Simulation summary

ordered Mg0.8Zn0.2Se (space group #160), holes by HSE06 + spin-orbit coupling -> Seebeck coefficient at 900 K (doping 1e+18 per cm³) 654 μV/K, Seebeck coefficient at 900 K (doping 1e+19 per cm³) 457 μV/K, Seebeck coefficient at 900 K (doping 1e+20 per cm³) 270 μV/K, Seebeck coefficient at 900 K (doping 1e+21 per cm³) 136 μV/K
P2O5(110) slab (space group #43), top layer O, then O and P, from the bulk band edges by DFT-r2SCAN -> surface electron affinity 4.5 eV
theta-Al2O3, complex formed by a hydrogen interstitial defect and a hydrogen interstitial defect (H_{i}–H_{i}) by DFT-HSE06 -> binding energy (positive if they attract) (H_i(+1) + H_i(+1) → H_i–H_i(+2)) -0.44 eV, binding energy (positive if they attract) (H_i(-1) + H_i(+1) → H_i–H_i(0)) 1.34 eV, binding energy (positive if they attract) (H_i(-1) + H_i(-1) → H_i–H_i(-2)) -0.10 eV
Nb2W5 (space group #166) by MACE-MPA-0 (machine-learned potential) -> volume 17 Å³/atom
AgPuBr6 (space group #12) by r2SCAN+rVV10 -> electron mass (at 2° from [101]) 3.2 m_e
BaTi2As2O (space group #123) by DFT-r2SCAN -> nearest neighbours (Ti–O) 2.02 Å, nearest neighbours (Ti–As) 2.69 Å, nearest neighbours (Ba–As) 3.44 Å
BaO (space group #136) by DSH -> computed band gap 4.3 eV; vs experiment: BaO (rocksalt, Fm-3m): band gap 4.0 eV
I4/mmm SrGa4(112) on P-3m1 HfSe2(0001) by r2SCAN+rVV10 (remark: this method failed a lab check: work of separation) -> work of separation 0.58 J/m²
CdCu4 (space group #87) by AM05 -> volume 13 Å³/atom
Pr2(C2O4)3·6H2O (space group #14) by r2SCAN+rVV10 -> hole mass (at 8° from [101]) 14 m_e, hole mass (at 7° from [10−1]) 33 m_e, hole mass (along b) 41 m_e
rutile CrO2 (space group P42/mnm) by DFT-HSE06 -> computed gap of one spin 3.77 eV
BeC4O4·4H2O (space group #63) by r2SCAN+rVV10 -> electrons per atom (filled shells, H 1s) 0.4, band centre from the valence band top (filled shells, H 1s) -7.24 eV, electrons per atom (filled shells, C 2p) 2.3, band centre from the valence band top (filled shells, C 2p) -4.47 eV, electrons per atom (filled shells, O 2p) 4.9, band centre from the valence band top (filled shells, O 2p) -3.51 eV
Zr2PtNiGe2 (space group #115) by DFT-r2SCAN -> lowest optical phonon at the zone centre (negative if imaginary) 125.8 cm⁻¹, mean lattice thermal conductivity at 300 K 10.43 W/(m K), lattice thermal conductivity across the c axis at 300 K 10.99 W/(m K), lattice thermal conductivity along the c axis at 300 K 9.324 W/(m K), mean lattice thermal conductivity at 300 K with a single isotope of each element 11.08 W/(m K)
Al2Sn2O7 (space group #227) by DFT-r2SCAN -> density 6.10 g/cm³, energy above competing phases 294 meV/atom, cohesive energy 5.28 eV/atom
orthorhombic CoTe2 by DFT-r2SCAN -> resistivity times mean free path along worst axis 36.6 ×10⁻¹⁶ Ω m², spin polarisation of current 100 %
I4/mcm Mo5Si3(110) on F-43m CdS(110) by r2SCAN+rVV10 (remark: this method failed a lab check: work of separation) -> work of separation 2.01 J/m²
Tl2Mn2TiS6 (space group #12) by DFT-r2SCAN -> net magnetic moment 0.7 μB/atom
BiInS2(001) slab (space group #12), top layer a half layer of In, then S by r2SCAN+rVV10 -> tensile surface stress averaged over directions -0.7 N/m
KCd4P3 (space group #166) by DFT-r2SCAN -> bulk modulus 44 GPa
Sr2ZrIrO6 (space group #14) by DFT-r2SCAN -> quadrupole coupling size (Zr) 2.25 MHz, highest NQR line (Zr) 0.629 MHz
Li2GaGeS4 (space group #31) by DFT-HSE06 -> computed band gap 0.0 eV
skippenite (Bi2TeSe2) (space group R-3m), Se vacancy by DD-RSH-CAM -> transition level above valence band (+2/0) 0.88 eV, transition level below conduction band (+2/0) 0.20 eV
CaRh4Ga6 (space group #187) by DFT-r2SCAN -> interband ε2 (3 eV) 9.9, interband ε2 (5 eV) 6.9
TlReO4 (space group #60) by r2SCAN+rVV10 -> shear modulus 7 GPa, Young's modulus 19 GPa
Pr2Pt2In (space group P4/mbm), (100) surface, 7.7 Å film by DFT-PBEsol -> work function 2.9 eV
Sr2Pt3CuSn4 (space group #115) by PET-OMat-S (machine-learned potential) -> lowest optical phonon at the zone centre (negative if imaginary) -38.00 cm⁻¹
BiZnF6 (space group #163) by DFT-r2SCAN -> net magnetic moment 0.0 μB/atom
cubic Al(111) on top of rhombohedral RbLaS2(0001) by r2SCAN+rVV10 (remark: this method failed a lab check: work of separation) -> work of separation 0.205 J/m²
K2NpSbO6 (space group #225) by DFT-r2SCAN -> energy above hull 15 meV/atom, cohesive energy 4.95 eV/atom, density 6.28 g/cm³, formation energy with spin-orbit coupling -2.395 eV/atom
LiTlBr4 (space group #12) by DFT (LDA) -> volume 26 Å³/atom
Ba2CeInSe5 (space group #36) by r2SCAN+rVV10 -> mean Bader basin volume (Ba) 27.3 Å³, mean Bader basin volume (Ce) 21.3 Å³, mean Bader basin volume (In) 20.2 Å³, mean Bader basin volume (Se) 35.9 Å³
Ag(111)/Al2O3(0001) (corundum type) interface by r2SCAN+rVV10 (remark: this method failed a lab check: a work of adhesion's change between two substrates) -> work of separation 0.910 J/m², work of adhesion (at most twice the metal's surface energy) 0.910 J/m², contact angle 105 degrees; vs experiment: Ag on Al2O3: work of adhesion 0.325 J/m² (liquid metal, sessile drop)